Calculated properties

When the 121Sb Mössbauer spectrum of KBa4Sb3O12 (Im-3m) is calculated with r²SCAN, the Sb Mössbauer isomer shift with respect to InSb is 6.51 mm/s, the Mössbauer quadrupole coupling of antimony is 16.60 mm/s, the principal EFG component Vzz at the Sb site is -37.9 ×10²¹ V/m² and the ηQ(Sb) is 0.00.

We ran r2SCAN+rVV10 on AsTe2 (P-3m1, #164) and found that its n(Te 5p) per atom summed over filled states is 4.0 and its occupied Te 5p band center relative to the Fermi level is -3.18 eV.

When FrAuBr3 (I4/mmm) is calculated with r2SCAN+rVV10, the principal EFG component Vzz at the Fr site is 0.79 ×10²¹ V/m².

When the Mn-Pt-Al compound MnPt2Al4 (R-3m, #166) is calculated with r²SCAN (remark: metallic, and in good metals electrons carry most of the heat), the B/G ratio is 2.05, the longitudinal sound velocity is 5.39 km s⁻¹, the transverse sound velocity is 2.93 km s⁻¹, the average elastic wave velocity vm is 3.27 km s⁻¹, the Debye temperature is 391 K and the minimum phonon thermal conductivity is 1.0 W/(m·K).

We ran r2SCAN+U on the copper magnesium mercury oxide Cu32MgHg15O64 (I-4, #82) and found that its formation energy from the elements is -0.6 eV per atom.

When the lanthanum manganese carbide La2Mn2C3 (C2/m, #12) is calculated with r²SCAN, the mean Bader basin volume V_Bader of La is 21.2 Å^3, the mean Bader basin volume V_Bader of Mn is 11.0 Å^3 and the mean Bader basin volume V_Bader of C is 13.8 Å^3.

When the point defect Te_i^× in Pt5Se9Te (P3m1, #156) (45-atom cell, from the pure elements) is calculated with r²SCAN (remark: doubtful: it includes the strain energy of another functional's geometry), the ΔEf is 2.4 eV.

When Li3La3Pd2PtSi3 (Imm2) is calculated with revTPSS, the computed E_gap is 0.2 eV.

When the calcium gallium telluride CaGa2Te4 (P-42m, #111) is calculated with HSE06, the computed smallest direct gap is 1.415 eV and the median energy of optical transitions is 5.114 eV.

We ran r2SCAN+U on the manganese rhodium oxide Mn2Rh2O7 (Fd-3m, #227) and found that its saturation magnetic polarisation Js is 0.60 T and its degree of spin polarisation at the Fermi energy is 100 %.

We ran r2SCAN+rVV10 on La6GeP2S3 (C2/m) and found that its density of states at the Fermi energy is 0.32 per eV per atom.

When the platinum aluminum germanide Pt8Al2Ge (C2/m, #12) is calculated with r²SCAN, the Im ε_inter at ħω = 3 eV is 13 and the Im ε_inter at ħω = 5 eV is 7.3.

When the point defect v_Se^× in cesium bismuth selenide Cs2Bi4Se7 (P21/m, #11) is calculated with r²SCAN, the vacancy-induced Δμ_tot is 0.00 Bohr magnetons.

When the niobium platinum carbide Nb4PtC2 (Cmcm, #63) is calculated with r²SCAN, the average Bader charge of Nb is 1.42 e, the average Bader charge of Pt is -1.82 e and the average Bader charge of C is -1.92 e.

We ran r²SCAN on the lanthanum palladium zinc silicide LaPdZn2Si (Imm2, #44) and found that its Im ε_inter at ħω = 3 eV is 9.2 and its Im ε_inter at ħω = 5 eV is 9.1.

When the point defect O_F in SrZnAsF (P4/nmm, #129) (in the growth that favours it most) is calculated with r2SCAN with HSE06 band edges, the defect formation energy of the -1 charge state for EF at the valence band edge is 0.56 eV.

We ran r2SCAN+rVV10 shifted to the HSE06 gap on PaICl6 (P-1, #2) and found that its refractive index at 589 nm at 40° to the c axis is 1.84, its real part of the refractive index at 589 nm with the electric field 39° off the b axis is 1.90 and its n(589 nm) at 51° from the a axis is 2.29.

When the cubic ZnSe(110)/tetragonal CuAlSe2(110) heterointerface is calculated with r2SCAN+rVV10 with dielectric-dependent hybrid r2SCAN band edges (remark: this method missed its lab check), the conduction band offset of the film with respect to the substrate is -0.51 eV.

When the potassium cadmium bromide K2Cd3Br8 (C2/m, #12) is calculated with r2SCAN+rVV10, the principal EFG component Vzz at the K site is -1.36 ×10²¹ V/m², the ηQ(K) is 0.15, the abs(CQ) for K is 1.98 MHz and the frequency of the uppermost K NQR line is 0.995 MHz.

When Zr4CuAg (P4/mmm) is calculated with r²SCAN (remark: metallic, and in good metals electrons carry most of the heat), the B/G ratio is 2.44, the longitudinal sound velocity is 4.83 km s⁻¹, the transverse sound velocity is 2.49 km s⁻¹, the average elastic wave velocity vm is 2.78 km s⁻¹, the Debye temperature is 304 K and the minimum phonon thermal conductivity is 0.73 W/(m·K).

When KIO3 (potassium iodate) (R3c, #161) is calculated with r2SCAN shifted to the HSE06 gap, the direct optical absorption onset E_onset at 1 μm⁻¹ is 4.09 eV, the computed E_onset − Eg is 0.00 eV, the direct optical absorption onset E_onset at 10 μm⁻¹ is 4.51 eV, the absorption coefficient at 589 nm from direct transitions is 0.00 per μm and the photovoltaic efficiency limit of a 0.5 μm film from direct optical transitions is 0.0 %.

When Zn7Se3Te4 (R3m, #160) is calculated with HISS, the computed E_gap is 1.8 eV.

We ran PET-OMat-S (machine-learned potential) on the vanadium iron cobalt silicide VFeCoSi (P4222, #93) and found that its G_VRH is 94.29 GPa, its Young's modulus E in the Hill approximation is 245.8 GPa, its c11 is 303.8 GPa, its c12 is 170.9 GPa, its c13 is 160.1 GPa and its c33 is 288.6 GPa.

When the (100) surface of Pd8SnAs2 (P-1) (4.5 Å film) is calculated with rev-vdW-DF2 (remark: doubtful: it includes the strain energy of another functional's geometry), the surface formation energy is 1.3 J m-2.